formula, space group, case, method, remark, result
NbS2, -, "As substituting for S in a sheet, 1 in 24", r2SCAN meta-GGA, "doubtful: the cells may differ in a second way, such as a distortion that only some of them made, so their differences needn't come from the stated change", substitutional energy 1.33 eV
Cr2ZrS4, -, "(001) film, about 11 Å thick (on the ordered crystal's own axes), with Te for the outermost S", DFT (PBEsol), -, average distance from each atom to its closest neighbor 2.377 Å; distance between the outermost atomic planes 9.266 Å; nearest-neighbour separation between a substitutional atom and the host film 2.710 Å
Pd₂IrCa₈, "C2/m, monoclinic", -, r2SCAN meta-GGA, -, hyperbolic spectral bandwidth Δ(ħω) 0.00 eV; average interband dielectric loss factor ε″ over the 800–2500 nm band 30
beta-gallia, -, defect pair of a calcium-on-gallium substitution and a tin-on-gallium substitution, HSE06 hybrid DFT, shallow levels aren't counted, most positive stable net charge 1 e; lower limit of the stable charge-state range 0 e
orthorhombic perovskite praseodymium indate, -, -, r2SCAN meta-GGA, -, me*[100] 0.37 m_0; electron m* (∥ c) 0.43 m_0; conduction-band effective mass along b 0.45 m_0
CaCo2SiP, I4mm, -, r2SCAN meta-GGA, -, d(log moment)/d(log volume) 5.06; bulk modulus B 110 GPa
ZnCaOSe, "P6₃mc, hexagonal", electrons, HSE06 + spin-orbit coupling, -, thermoelectric power (TEP) at 900 K with doping of 1e+18 per cubic centimetre -450 μV K⁻¹; thermoelectric power (TEP) at 900 K with doping of 1e+19 per cubic centimetre -257 μV K⁻¹; thermoelectric power (TEP) at 900 K with doping of 1e+20 per cubic centimetre -100 μV K⁻¹
GaPd₄MgSc₂, "R3̄m, rhombohedral", -, r2SCAN meta-GGA, -, "absorption cross section per particle volume (C_abs/V) for a small sphere immersed in water, 400 to 700 nm 27 μm²/μm³; absorption cross section per particle volume (C_abs/V) for a small sphere immersed in water, 700 to 1350 nm 4.9 μm²/μm³"
InScK₂I₄Br₂, "P1̄, triclinic", -, DFT (PBEsol), -, lowest optical phonon frequency at Γ (imaginary shown as negative) 28.55 cm-1; ⟨ε∞⟩ 4.593; orientationally averaged refractive index in the long-wavelength limit 2.143
Al₂CrHf₆, "P6̄2m, hexagonal", -, r2SCAN + spin-orbit coupling, -, magnetocrystalline anisotropy coefficient 1.01 MJ/m³; magnetocrystalline anisotropy energy 1.1 meV per magnetic atom
"ScSi on Si(110), with segregated Cl", -, -, r2SCAN with HSE06 band edges, this method failed its lab check, barrier height ΦBn 0.38 eV; barrier height ΦBp 0.73 eV
α-Al2O3, R-3c, C on Al's site next to Hf on Al's site, HSE06 hybrid DFT, C_Al–Hf_Al(-4) can rearrange into a lower defect; C_Al–Hf_Al(-4) has rearranged away from the named sites; the host may rearrange around C_Al–Hf_Al(-4); C_Al–Hf_Al(-4) may not be converged; the host may rearrange around C_Al(-3); some electrons of Hf_Al(-2) may be the host's own, binding energy of the complex for Fermi level at the conduction band minimum (isolated defects minus complex) 3.93 eV
LiMgN, Pnma, electrons, r2SCAN + spin-orbit coupling, -, thermoelectric power (TEP) at 900 K with doping of 1e+18 per cubic centimetre -630 μV K⁻¹; thermoelectric power (TEP) at 900 K with doping of 1e+19 per cubic centimetre -432 μV K⁻¹; thermoelectric power (TEP) at 900 K with doping of 1e+20 per cubic centimetre -240 μV K⁻¹; thermoelectric power (TEP) at 900 K with doping of 1e+21 per cubic centimetre -86 μV K⁻¹
CuSr₂Ge₃, "Fmmm, orthorhombic", -, r2SCAN meta-GGA, -, Sr 4d PDOS at EF (states/eV/Sr atom) 0.15; Cu 3d PDOS at EF (states/eV/Cu atom) 0.034; Ge 4s PDOS at EF (states/eV/Ge atom) 0.002; Ge 4p PDOS at EF (states/eV/Ge atom) 0.13
Zr₆CN, "P3̄1c, trigonal", -, r2SCAN meta-GGA, -, incompressibility 132 GPa
Fe₃Hf₂Ge, "R3̄m, rhombohedral", -, r2SCAN meta-GGA, "metallic, and in good metals electrons carry most of the heat", B/G 1.56; P-wave velocity VP 5.08 km/s; vt 2.99 km/s; mean sound speed 3.31 km/s; TD 404 K; minimum lattice thermal conductivity κ_min 1.0 W/(m·K)
film of Ti₂AlN(0001) on GdTaO₄(010), -, -, r2SCAN+rVV10, -, minimum interfacial distance 2.09 Å; interface dipole potential step ΔV 1.11 eV
HfSTe, P3m1, "sheet, 3 layers", r2SCAN+D3(BJ), -, cleaving energy 0.36 J/m^2
WPt2Al4, R-3m, -, DFT (PBEsol), -, incompressibility 171 GPa
Ta₃NaO₈, "Ibam, orthorhombic", "sodium-on-tantalum antisite, 8j site at (0.24, 0.26, 0), most favorable growth conditions for the defect", r2SCAN with HSE06 band edges, -, defect formation energy at the valence band maximum (q = +3) 2.16 eV; defect formation energy at the valence band maximum (q = +1) 4.83 eV; defect formation energy at the valence band maximum (q = 0) 6.19 eV; defect formation energy at the valence band maximum (q = -1) 7.96 eV; defect formation energy at the valence band maximum (q = -3) 12.16 eV
Na₂RbBO₃, "Pmmn, orthorhombic", -, r2SCAN meta-GGA, -, B–O nearest-neighbor distance 1.38 Å; Na–O nearest-neighbor distance 2.30 Å; Rb–O nearest-neighbor distance 2.86 Å
Ga₂Pd₃Sc₂, "C2/m, monoclinic", -, r2SCAN meta-GGA, -, atomic volume 17.1 Å³ per atom
Zn₂Si₂As₃P, "C2, monoclinic", "aluminum-on-zinc substitution, at the chemical potential limit most favorable to the defect", r2SCAN with HSE06 band edges, -, formation energy (EF = Eg/2) 0.45 eV
La2Ni4AuAs3, P-4m2, -, r2SCAN meta-GGA, -, reflectivity (450 nm) 43 %; reflectivity (550 nm) 46 %; reflectivity (633 nm) 47 %; reflectivity (650 nm) 47 %